[r2SCAN meta-GGA] Fe3Al [No. 123]: n(Fe 3d) per atom summed over filled states = 6.8, iron 3d band centre (filled states only, Fermi level at zero) = -2.59 eV, n(Al 3p) per atom summed over filled states = 2.6, aluminum 3p band centre (filled states only, Fermi level at zero) = -3.93 eV
[r²SCAN+rVV10] RbCeNiS3 [No. 63]: K/G = 1.59, longitudinal acoustic velocity = 3.89 km s⁻¹, S-wave velocity V_S = 2.28 km s⁻¹, average speed of sound = 2.53 km s⁻¹, characteristic Debye temperature Θ = 258 K, minimum lattice thermal conductivity = 0.55 W/mK
[r2SCAN meta-GGA] Zn2Ge2AsP3 [No. 5] (remark: signs depend on the cell's orientation): piezoelectric constant e14 = 0.08 C/m², piezoelectric constant e16 = -0.08 C/m², piezoelectric constant e21 = -0.08 C/m², piezoelectric constant e22 = -0.01 C/m², piezoelectric constant e23 = 0.00 C/m², piezoelectric constant e25 = 0.05 C/m²
[r²SCAN with spin–orbit coupling] Ca3Ir(CN)3 [P63/m]: spin splitting of the valence band = 0.00 meV, valence-band spin-splitting coefficient α = 0.00 eV Å, conduction-band spin splitting = 0.00 meV, spin-splitting parameter α of the conduction band = 0.00 eV Å
[r²SCAN+U shifted to the HSE06 gap] RbSn2MoF8 [No. 2]: principal refractive index at 589 nm (28° from a) = 1.70, refractive index n at 32° from [010] (λ = 589 nm) = 1.74, refractive index n at 58° from [010] (λ = 589 nm) = 1.79
[r2SCAN meta-GGA] Ti5IrZn4 [No. 123], 193Ir Mössbauer spectrum: iridium isomer shift referenced to metallic iridium = 1.67 mm/s
[r2SCAN meta-GGA] CrMn5Co6 [Immm]: DOS at the Fermi level = 0.49 per eV per atom
[HSE06 hybrid DFT] Rb7H5S [Cmcm]: calculated lowest direct bandgap = 3.40 eV, calculated E_g (with SOC) = 3.40 eV
[r2SCAN meta-GGA] La4Co3C5 [C2/m]: net spin moment = 0.00 Bohr magnetons per atom
[r²SCAN+rVV10] YScSb2 [No. 166]: volume per atom = 27.3 Å3/atom
[r²SCAN+U] Nd3Ni2Sb3O14 [C2]: shear modulus = 93 GPa, Young's modulus (Y) = 237 GPa
[r2SCAN meta-GGA] Mg2AlVO6 [No. 146]: vibrational frequency with the highest IR intensity = 446 cm⁻¹, integrated intensity of the strongest infrared absorption band = 3143 km/mol, ΣI_IR = 11700 km/mol, highest polar LO phonon frequency = 832 cm⁻¹
[DFT-LDA] MgZrCd [No. 129]: volume per atom = 20.4 Å3/atom
[r²SCAN with HSE06 band edges] CsBa2Ta3O10 [P4/mmm], interstitial H, in the growth that favours it most: E_form (E_F at midgap) = -0.51 eV
[r2SCAN meta-GGA] Y4MgRu2Zn [No. 166]: bulk modulus B_0 = 84 GPa
[r2SCAN meta-GGA] Sr3CuAg3 [No. 12]: ρλ along the worst axis = 28.8 ×10⁻¹⁶ Ω m²